First-principles data

Nb2C [P42/mnm] by r2SCAN => density ρ 7.67 g cm⁻³, E<sub>hull</sub> (compound itself excluded from the hull) 84 meV/atom, energy of cohesion 7.32 eV/atom, total density of states (TDOS) at E<sub>F</sub> 0.48 per eV per atom [experiment: Nb2C (Fe2N type, P63/mmc): density = 7800 kg/m³; Nb2C (hexagonal, P63/mmc): cohesive energy = 8.1 eV per atom (atomization energy from thermochemical data at 298 K)]
La(001) on C(111) (diamond structure) by r²SCAN+rVV10 with HSE06 band edges => Φ<sub>Bn</sub> 3.78 eV